DFT results

Formula, Symmetry, Method, Cell volume V (12 atoms) [Å³]
LiCuS, F-43m, DFT (PBEsol), 164.9